DFT results

Calculations on YbMnF5 (space group C2/c) with DFT-HSE06 yield a magnitude of the largest Mn magnetic moment within atomic spheres of 4.17 μB and a magnitude of the largest Yb magnetic moment within atomic spheres of 0.97 μB.
Calculations on Li2Ni(CO3)2 (space group P2_1/c, no. 14) with DFT-HSE06 yield a magnitude of the largest Ni magnetic moment within atomic spheres of 1.71 μB.